cristobalite-type PNO in I212121 | PBEsol | lowest Γ-point phonon frequency excluding acoustic modes (imaginary reported as negative): 215.1 cm-1 | linear CTE α_avg (300 K): 6.806 ppm/°C | Grüneisen coefficient at a temperature of 300 K: 0.497 | constant-pressure heat capacity at room temperature: 42.33 J/(mol K) | S(298.15 K): 35.37 J/(mol K)
Co21Sn2B6 in Fm-3m | r2SCAN | S_vib(50 K): 38 J/(mol K) | S_vib(100 K): 177 J/(mol K) | S_vib(200 K): 476 J/(mol K) | S_vib(298 K): 708 J/(mol K) | S_vib(600 K): 1172 J/(mol K) | S_vib(1000 K): 1531 J/(mol K)
Sr2Ca2Pd3 in C2/m | r2SCAN | ΔE_hull: 64 meV/atom | cohesive energy (E_coh): 3.41 eV atom⁻¹ | density of states at the Fermi level: 0.38 per eV per atom | bare linear specific-heat coefficient γb: 6.30 mJ/(mol K²) | crystallographic density Dx: 5.05 g/cm^3
CH3O3PSn in P21/c | r2SCAN+rVV10 | isochoric molar heat capacity at 50 K: 28.8 J/(mol K) | isochoric molar heat capacity at 100 K: 58.5 J/(mol K) | isochoric molar heat capacity at 200 K: 95.4 J/(mol K) | isochoric molar heat capacity at 298 K: 119.7 J/(mol K) | isochoric molar heat capacity at 600 K: 163.8 J/(mol K) | isochoric molar heat capacity at 1000 K: 189.9 J/(mol K)
VFeRhPt in Pmmm, [001] axis strained uniaxially by +0.5% | PBEsol+DMFT | electronic specific heat coefficient: 32.604 mJ/(mol K²)
RbMnTe2 in I-4m2 | r2SCAN+rVV10 | ΔE_hull: 138 meV/atom | cohesive energy (E_coh): 3.06 eV atom⁻¹ | density of states at the Fermi level: 0.38 per eV per atom | bare linear specific-heat coefficient γb: 3.56 mJ/(mol K²) | crystallographic density Dx: 4.76 g/cm^3 | formation enthalpy with spin-orbit coupling: -0.731 eV atom⁻¹
VZnHgGa in Pmmm | PBEsol+DMFT | electronic specific heat coefficient: 13.852 mJ/(mol K²)
LaNiZnGe2 in I-4m2 | PBEsol+DMFT | electronic specific heat coefficient: 3.625 mJ/(mol K²)
ScMgAgAl in F-43m | r2SCAN | ΔE_hull: 64 meV/atom | cohesive energy (E_coh): 3.33 eV atom⁻¹ | density of states at the Fermi level: 0.35 per eV per atom | bare linear specific-heat coefficient γb: 3.32 mJ/(mol K²) | crystallographic density Dx: 4.48 g/cm^3
CsCl-type NdMg | r2SCAN | ΔE_hull: 0.0 meV/atom | density of states at the Fermi level: 1.08 per eV per atom | bare linear specific-heat coefficient γb: 5.08 mJ/(mol K²) | crystallographic density Dx: 4.74 g/cm^3
magnesium tin nitride (MgSnN2) in R-3m | r2SCAN, harmonic | r2SCAN first phonon gap ω_top/ω_bottom (no gap = 1): 1 | r2SCAN-calculated energy of zero-point motion: 67.1 meV/atom | r2SCAN vibrational entropy at 298 K: 69.2 J/(mol K)
SrMgP3O2N5 in P21/c | r2SCAN | isochoric molar heat capacity at 50 K: 22 J/(mol K) | isochoric molar heat capacity at 100 K: 62 J/(mol K) | isochoric molar heat capacity at 200 K: 132 J/(mol K) | isochoric molar heat capacity at 298 K: 180 J/(mol K) | isochoric molar heat capacity at 600 K: 252 J/(mol K) | isochoric molar heat capacity at 1000 K: 280 J/(mol K)
YCu2 in Imma | r2SCAN | ΔE_hull: 0.0 meV/atom | cohesive energy (E_coh): 4.21 eV atom⁻¹ | density of states at the Fermi level: 0.61 per eV per atom | bare linear specific-heat coefficient γb: 4.32 mJ/(mol K²) | crystallographic density Dx: 6.78 g/cm^3; vs experiment: Sommerfeld coefficient = 6.69 mJ/(mol K²) (polycrystal, heat capacity fit)
Al-doped CuGa2 (Al on 1/14 Ga sites) | r2SCAN | relative volume change upon formation from the pure elements: -7.71 % | energy of formation ΔEf: -0.0826 eV/atom | E_hull (compound itself excluded from the hull): 0.0072 eV/atom
WFe3Al2 in P4/mmm | r2SCAN | ΔE_hull: 105 meV/atom | cohesive energy (E_coh): 4.95 eV atom⁻¹ | density of states at the Fermi level: 0.49 per eV per atom | bare linear specific-heat coefficient γb: 6.96 mJ/(mol K²) | crystallographic density Dx: 8.75 g/cm^3 | formation enthalpy with spin-orbit coupling: -0.087 eV atom⁻¹
Ni5Co2SiGe3 in P3m1, strained +3.6% in shear between [1-100] and [11-20] | PBEsol+DMFT | electronic specific heat coefficient: 18.35 mJ/(mol K²)